DFT results

- GeSiO4 (P2221), neutral O vacancy (next to 2 Si), 24-atom cell: HSE06 computed largest spacing between adjacent energy levels near the Fermi level 5.599 eV, computed energy of the lowest unoccupied state relative to the highest occupied state 5.599 eV
- orthorhombic Y$_{2}$Pd$_{2}$Sn (Immm): r2SCAN modulus of rigidity (G) 30.3 GPa, elastic modulus 82.5 GPa, Poisson's ratio (μ) 0.36, ρ 7.69 g cm⁻³, B 98.3 GPa, Ranganathan–Ostoja-Starzewski anisotropy index 0.93
- tetragonal Fe$_{3}$Ir (I4/mmm): r2SCAN with spin–orbit coupling magnetic anisotropy energy density 15.5 MJ/m³, magnetic anisotropy energy (MAE) 1.7 meV per magnetic atom, anisotropy field B$_{a}$ 18 T, magnetic hardness parameter √(K/(μ₀M_s²)) 2.06, theoretical maximum energy product 913 kJ/m³, spin magnetisation 2.14 T
- tetragonal Zn$_{2}$AsI (I$\bar{4}$2d): HSE06 computed smallest valence-to-conduction band separation at the same k-point 2.30 eV, computed band gap including spin-orbit coupling 2.10 eV, computed minimum direct band gap with spin-orbit coupling 2.10 eV
- Hf2O (Pnnm), (111) surface: r2SCAN WF 3.77 eV
- trigonal MgBe$_{2}$As$_{2}$ (P$\bar{3}$m1): r2SCAN elastic stiffness constant C$_{11}$ 180 GPa, elastic stiffness constant C$_{12}$ 40.7 GPa, elastic stiffness constant C$_{13}$ 32.9 GPa, elastic stiffness constant C$_{33}$ 166 GPa, elastic stiffness constant C$_{44}$ 34.4 GPa, elastic stiffness constant C$_{14}$ 2.0 GPa
- BaAg2O3 (Pmmn): r2SCAN luminous transmittance of a 10 nm thick film 73 %, width of the hyperbolic frequency range 2.41 eV, avg. Im ε$_{inter}$ for λ from 800 to 2500 nm 3.1
- La2AgAl6Si4 (R-3m): r2SCAN main component V$_{zz}$ of the EFG tensor at La 0.38 ×10²¹ V/m², (V$_{xx}$ − V$_{yy}$)/V$_{zz}$ at the La site 0.00, absolute value of eQV_zz/h at the lanthanum nucleus 1.91 MHz, position of the highest-frequency peak in the lanthanum NQR spectrum 0.408 MHz, main component V$_{zz}$ of the EFG tensor at Ag 1.67 ×10²¹ V/m², (V$_{xx}$ − V$_{yy}$)/V$_{zz}$ at the Ag site 0.00